Formula	Space group	Case	Theory	Remark	Result
triclinic GaPO3Se	P1	-	r2SCAN	-	wavenumber of the most intense infrared band 1058 cm⁻¹; IR intensity of the most intense mode 1057 km/mol; combined IR intensity of all vibrational modes 4371 km/mol; highest infrared-active longitudinal optical mode frequency 1140 cm⁻¹
tetragonal MgSnN2	I-42d	hydrogen interstitial (H_{i}), growth conditions giving the lowest defect formation energy	r2SCAN with HSE06 band edges	-	formation energy with the Fermi level at midgap 0.35 eV
tetragonal BaMg30MnO32	P4/mmm	-	r2SCAN+U	-	number of 5p electrons per barium atom in filled states 5.6; centroid of the occupied Ba 5p PDOS (E_VBM = 0) -10.69 eV; number of 3d electrons per manganese atom in filled states 5.2; centroid of the occupied Mn 3d PDOS (E_VBM = 0) -2.61 eV; number of 2p electrons per oxygen atom in filled states 5.5; centroid of the occupied O 2p PDOS (E_VBM = 0) -3.75 eV
tetragonal Pb4CoCuAg2N2	I4/mmm	-	PBEsol	doubtful: two programs disagree under PBEsol	atomic volume 19.5 Å3/atom
Na6MnF8	Fm-3m	-	r2SCAN+U	-	magnetisation μ0M 0.30 T
Ba6S5F	C2/m	-	r2SCAN+rVV10	-	F-site Vzz 0.08 ×10²¹ V/m²; asymmetry parameter η of the F EFG tensor 0.01
hexagonal Ca3Ge4	P63/m	germanium-site gallium (Ga_{Ge}), Wyckoff position 6h (0.37, 0.06, 0.25), at the chemical potential limit most favourable to the defect	r2SCAN with HSE06 band edges	-	formation energy with the Fermi level at midgap 0.38 eV
tetragonal LaCu2InSi	P4/nmm	-	r2SCAN	-	free-carrier plasma frequency 4.98 eV; Fermi-surface rms average of vF 6.78 ×10⁵ m/s; resistivity–mean free path product (ρλ) 14.9 ×10⁻¹⁶ Ω m²; ħω_p,min 4.37 eV; ωp,max 5.25 eV; product of resistivity and electron mean free path along the most favourable axis 13.4 ×10⁻¹⁶ Ω m²